{"formula": "Mo4 Ta1 Ti1", "sg": "Cmmm", "xc": "GGA-PBEsol", "unit cell volume (Z = 2) [Å³]": 187.8, "volume per atom [Å³]": 15.65}
{"formula": "Ba1 O6 Pd1 Sc2", "sg": "P2_1/c", "xc": "r²SCAN", "unit cell volume (80 atoms) [Å³]": 1056}
{"formula": "Ca1 F6 Na1 Rb2", "sg": "Fm-3m", "xc": "HSE", "unit cell volume (40 atoms) [Å³]": 717.8, "volume per atom [Å³]": 17.95}
{"formula": "Cs1 H2 I1", "sg": "Pmmn", "xc": "r2SCAN+D3(BJ)", "unit cell volume [Å³]": 245.0, "number of formula units Z": 2}
{"formula": "Bi1 O4 V1", "sg": "Cmcm", "xc": "GGA-PBE", "unit cell volume (24 atoms) [Å³]": 306.7}
{"formula": "Cu1 N1 O6 W1", "sg": "P-1", "xc": "r2SCAN+rVV10", "unit cell volume [Å³]": 215.3, "number of atoms in the cell": 18}
{"formula": "Cd1 O7 V2 Zn1", "sg": "C2", "xc": "GGA-PBE", "unit cell volume (22 atoms) [Å³]": 297.7}
{"formula": "As1 C2 Mg1 Ta4", "sg": "P-6m2", "xc": "r²SCAN", "unit cell volume (8 atoms) [Å³]": 120.0, "volume per atom [Å³]": 15.00}
{"formula": "As1 H1 Sr2", "sg": "P4/mmm", "xc": "DFT-LDA", "unit cell volume [Å³]": 99.41, "number of atoms in the cell": 4}
{"formula": "cubic AlSb", "xc": "r²SCAN", "unit cell volume (Z = 4) [Å³]": 235.7}
{"formula": "B2 Ir3 Y1", "sg": "P6/mmm", "xc": "GGA-PBE", "unit cell volume [Å³]": 81.36, "number of formula units Z": 1}
{"formula": "O1 Se1 Zn2", "sg": "P2_1/c", "xc": "r2SCAN+rVV10", "unit cell volume [Å³]": 551.4, "number of formula units Z": 8, "volume per atom [Å³]": 17.23}
{"formula": "Bi1 F6 Lu1", "sg": "P-6", "xc": "r²SCAN", "unit cell volume [Å³]": 110.8, "number of atoms in the cell": 8, "volume per atom [Å³]": 13.85}
{"formula": "Ge1 Hg2 Sb4 Sn1", "sg": "I-4", "xc": "SevenNet-0 (machine-learned potential)", "unit cell volume [Å³]": 558.4, "number of formula units Z": 2}
{"formula": "Co2 Li1 Zr2", "sg": "Immm", "xc": "MS2", "unit cell volume [Å³]": 152.7, "number of formula units Z": 2}
{"formula": "Ba1 Bi2 Ru2", "sg": "I4/mmm", "xc": "revPBE", "unit cell volume (10 atoms) [Å³]": 275.1, "volume per atom [Å³]": 27.51}
{"formula": "N2 O1 Ti2", "sg": "C2/m", "xc": "HSE", "unit cell volume [Å³]": 215.7, "number of formula units Z": 4}
{"formula": "C1 N3 Ti4", "sg": "C2/m", "xc": "GGA-PBEsol", "unit cell volume (Z = 2) [Å³]": 151.0, "volume per atom [Å³]": 9.436}
{"formula": "Ge1 Nb1 Pd1", "sg": "Pnma", "xc": "r2SCAN+rVV10", "unit cell volume (12 atoms) [Å³]": 188.5, "volume per atom [Å³]": 15.71}
{"formula": "F6 Li2 Mg1 Mn1", "sg": "Pc", "xc": "GGA-PBE", "unit cell volume [Å³]": 220.2, "number of formula units Z": 2}
{"formula": "orthorhombic SmAlO3", "xc": "rev-vdW-DF2", "unit cell volume (Z = 4) [Å³]": 211.0}
{"formula": "Au2 Cu1 F8", "sg": "P2_1/c", "xc": "r²SCAN", "unit cell volume (Z = 2) [Å³]": 302.5}
{"formula": "Au1 Hf1 In1", "sg": "I4/mmm", "xc": "PET-OMat-S (machine-learned potential)", "unit cell volume (12 atoms) [Å³]": 267.8}
{"formula": "Pt2 S1 Se1 Te2", "sg": "P3m1", "xc": "PBE+D3(BJ)", "unit cell volume [Å³]": 125.7, "number of formula units Z": 1, "volume per atom [Å³]": 20.95}